First-principles data

A dilute solid solution of copper in rhombohedral Hf2Zr2NbC4N (R-3m) was studied in DFT-r2SCAN, where its heat of solution of Cu equals 2.64 eV, its heat of solution of Cu at saturation equals 2.64 eV, its change of volume by one atom of Cu equals -0.5 Å³ and its excess of the heat at saturation over that from the element equals 0.00 eV.